compound & symmetry & method & remark & result \\
\hline
Zr4ZnGa & I422, no. 97 & PET-OMAD-S (machine-learned potential) & doubtful: it relaxed to a cell whose proportions differ from the given one's by over 8% & volume of the conventional unit cell 233.6 Å³; number of formula units Z 2; volume per atom 19.46 Å³ \\
InGaP2 & P3m1 & revPBE+D3(BJ) & - & volume of the conventional unit cell 89.69 Å³; number of atoms in the cell 4 \\
BaPbZr2O6 & Pmm2, no. 25 & DFT-r2SCAN & - & volume of the conventional unit cell 147.9 Å³; number of formula units Z 1 \\
Ta4InTe4Se4 & F-43m, no. 216 & DFT-r2SCAN & - & volume of the conventional unit cell 1376 Å³; number of atoms in the cell 52 \\
SrSeO4 & I41/amd & mBEEF & - & volume of the conventional unit cell 382.4 Å³; number of formula units Z 4 \\
LuNiIrB2 & I-4m2, no. 119 & DFT-r2SCAN & - & volume of the conventional unit cell (Z = 2) 118.2 Å³ \\
BaSr5SSe3Te2 & Cm, no. 8 & DFT-PBEsol & - & volume of the conventional unit cell (24 atoms) 770.9 Å³ \\
TiNiSb & F-43m & DFT-r2SCAN & - & volume of the conventional unit cell 207.1 Å³; number of formula units Z 4 \\
Ti3RuO8 & Immm, no. 71 & DFT-r2SCAN & - & volume of the conventional unit cell (Z = 2) 252.0 Å³ \\
PtSSe & P2/m, no. 10 & rVV10 & - & volume of the conventional unit cell 123.6 Å³; number of atoms in the cell 6 \\
AlTi3N5 & Pm, no. 6 & DFT-r2SCAN & - & volume of the conventional unit cell (Z = 8) 806.4 Å³ \\
SrTcO3 & C2/m, no. 12 & DFT-PBEsol & - & volume of the conventional unit cell (20 atoms) 295.2 Å³ \\
MoRu2 & Cmcm, no. 63 & DFT-HSE06 & - & volume of the conventional unit cell (12 atoms) 167.0 Å³ \\
Zr2TiCu3 & P63/mmc, no. 194 & DFT-PBEsol & - & volume of the conventional unit cell (Z = 2) 185.6 Å³ \\
Gd2Co3Si5 & Ibam & DFT-r2SCAN & - & volume of the conventional unit cell 594.4 Å³; number of formula units Z 4; volume per atom 14.86 Å³ \\
K2FeO(PO4) & P21, no. 4 & r2SCAN+U & - & volume of the conventional unit cell 295.0 Å³; number of formula units Z 2 \\
HfNbRh6 & P4/mmm, no. 123 & PET-OMAD-S (machine-learned potential) & - & volume of the conventional unit cell (8 atoms) 115.6 Å³; volume per atom 14.45 Å³ \\
Tl2MgF4 & I4/mmm, no. 139 & DFT-PBE & - & volume of the conventional unit cell (14 atoms) 244.0 Å³ \\
β-HgS & - & HSEsol & - & volume of the conventional unit cell 200.0 Å³; number of formula units Z 4; volume per atom 25.00 Å³ \\
K2Li2SeTe & P4mm, no. 99 & DFT-HSE06 & - & volume of the conventional unit cell 163.2 Å³; number of formula units Z 1 \\
Hf6ZnBi2 & P-62m, no. 189 & mBEEF & - & volume of the conventional unit cell 190.9 Å³; number of formula units Z 1 \\
K3Sb & P63/mmc & PET-OMat-S (machine-learned potential) & - & volume of the conventional unit cell 353.7 Å³; number of atoms in the cell 8 \\
Hf2SiC & P4/mmm, no. 123 & DFT-r2SCAN & - & volume of the conventional unit cell 63.05 Å³; number of formula units Z 1 \\
ordered Cd0.5Zn0.5GeO3 & R3, no. 146 & MACE-MPA-0 (machine-learned potential) & - & volume of the conventional unit cell (hexagonal axes) 334.2 Å³; number of atoms in the cell 30 \\
ZnSiN2 & P3m1 & DFT-HSE06 & - & volume of the conventional unit cell (4 atoms) 36.24 Å³ \\
Zn5HgS3Te3 & P3m1, no. 156 & PET-MAD-S 1.6 (machine-learned potential) & - & volume of the conventional unit cell 300.7 Å³; number of formula units Z 1; volume per atom 25.05 Å³ \\
Cs6OBr4 & R-3c & PET-MAD-S 1.6 (machine-learned potential) & - & volume of the conventional unit cell (hexagonal axes) 2854 Å³; number of atoms in the cell 66 \\
Ra2BiO4 & I4/mmm, no. 139 & DFT-r2SCAN & - & volume of the conventional unit cell (14 atoms) 270.1 Å³; volume per atom 19.29 Å³ \\
Mo3Ni2AgAl15 & Cm, no. 8 & DFT-r2SCAN & - & volume of the conventional unit cell (42 atoms) 637.7 Å³ \\
C17H14N4S & P21, no. 4 & r2SCAN+rVV10 & - & volume of the conventional unit cell 712.8 Å³; number of atoms in the cell 72 \\
AlB2-type MnB2 & P6/mmm, no. 191 & PET-OMat-S (machine-learned potential) & - & volume of the conventional unit cell (3 atoms) 22.64 Å³ \\
ordered Mg0.75Zn0.25O & P4/mmm, no. 123 & DFT-PBE & - & volume of the conventional unit cell (8 atoms) 77.98 Å³ \\